1. rutile TiO2 (space group P42/mnm), Cu on Ti's site: DD-RSH-CAM (remark: further charges may be stable) zero phonon line (electron capture at charge -1) 3.09 eV, relaxation energy (electron capture at charge -1) 0.99 eV, mean phonon energy (electron capture at charge -1) 84 meV, lower bound on the Huang Rhys factor (electron capture at charge -1) 11.7, classical barrier to nonradiative capture (electron capture at charge -1) 1.12 eV, emission peak if radiative (electron capture at charge -1) 2.11 eV
2. Na3IrBr6 (space group P21/c), 193Ir Mössbauer spectrum: r2SCAN+rVV10 isomer shift against Ir metal (Ir) -2.07 mm/s